Within PBEsol, CaCu₂NaSb₄ in P4mm (wavelength: 633, thickness: 10) is found to have a polarization-dependent reflectance difference (633 nm) of 27 points. HgNbS₂ in P6̄m2 (wavelength: 633, thickness: 10) was studied in r2SCAN, where its polarization-dependent reflectance difference (633 nm) equals 12 points.